Calculated properties

C₁₅H₁₃Cl₂N₅Zn [C2/c] by r2SCAN+rVV10 -> first-neighbor distance r(N–H) 1.02 Å, first-neighbor distance r(C–H) 1.08 Å, first-neighbor distance r(C–N) 1.34 Å, first-neighbor distance r(Zn–N) 2.08 Å, first-neighbor distance r(H–Cl) 2.21 Å
BaAuSn₃ [I4mm] by DFT-r2SCAN -> first-neighbor distance r(Au–Sn) 2.73 Å, first-neighbor distance r(Ba–Sn) 3.75 Å